Computed values

crystal, space group, theory, remark, result
Cu5 Li2 O14 Si4, P-1, r2SCAN+U, -, conventional cell volume 270.2 Å³; number of formula units Z 1; volume per atom 10.81 Å³
K1 O2 Sb1, R-3m, rev-vdW-DF2, -, unit cell volume (hexagonal axes) 199.4 Å³; number of atoms in the cell 12
Pt1 S3 Te1 Zr1, P3m1, r2SCAN+rVV10+SOC, -, volume of the conventional unit cell 137.8 Å³; number of atoms in the cell 6; volume per atom 22.97 Å³
Co1 La3 Sn1, Pm-3m, r²SCAN, -, unit cell volume 147.5 Å³; number of atoms in the cell 5; volume per atom 29.50 Å³
La3 P2, C2/m, HSE12, -, cell volume V 320.7 Å³; number of atoms in the cell 10
TiV3Ge2Si6, C222, r²SCAN, -, unit cell volume (24 atoms) 321.1 Å³; volume per atom 13.38 Å³
La1 O4 Sb1, C2/c, r²SCAN, -, volume of the unit cell 335.2 Å³; number of formula units Z 4
Be1 Ge2 Hg1 P4, Ama2, PET-MAD-S 1.6 (machine-learned potential), -, unit cell volume (Z = 4) 636.7 Å³
AlB2-type VB2, P6/mmm, r²SCAN, -, unit cell volume (Z = 1) 23.26 Å³
LaLi2BiS4, P2/m, GGA-PBEsol, -, unit cell volume (8 atoms) 171.7 Å³
Al1 Au1 Mn1 O4, P2/c, r2SCAN+U, -, conventional cell volume 171.6 Å³; number of formula units Z 2; volume per atom 12.26 Å³
Gd1 P1 Pd1, Pnma, r²SCAN, -, cell volume V 220.4 Å³; number of formula units Z 4
Se2 Sn1, Fdd2, GGA-PBEsol, -, unit cell volume (72 atoms) 2428 Å³
Cd1 O4 Zn3, Cm, GGA-PBEsol, -, unit cell volume 411.4 Å³; number of formula units Z 4; volume per atom 12.86 Å³
Br1 Cl6 Cu1 K2, I4/mmm, MACE-MPA-0 (machine-learned potential), -, volume of the conventional unit cell (20 atoms) 617.3 Å³
C3 Cr2 V2, C2/m, r²SCAN, -, unit cell volume 136.1 Å³; number of formula units Z 2; volume per atom 9.723 Å³
rock-salt BaS, -, GGA-PBE, -, conventional cell volume (8 atoms) 267.5 Å³
Cl4 Pb1 Rb2, C2/m, PET-OMat-S (machine-learned potential), doubtful: it relaxed to a cell whose proportions differ from the given one's by over 8%, unit-cell volume (Z = 2) 494.3 Å³
S8 Se2 Sn5, P-3m1, PBE+D3(BJ), -, unit-cell volume 346.5 Å³; number of atoms in the cell 15
Ba1 Hf1 O5 Si1, C2/c, r²SCAN, -, volume of the unit cell 455.0 Å³; number of atoms in the cell 32
B1 O8 Rb1 Si3, C2, r²SCAN, -, unit cell volume (Z = 4) 668.7 Å³
Cu1 Te3 Y4, Cmmm, r2SCAN+rVV10, -, unit cell volume (Z = 2) 445.9 Å³
Li2 O6 Tc1 W1, R3, r²SCAN, -, volume of the conventional unit cell (hexagonal axes) 303.0 Å³; number of formula units Z 3
Ho2 Mg1 O6 Ti1, P21/c, r²SCAN, -, unit cell volume (Z = 2) 222.6 Å³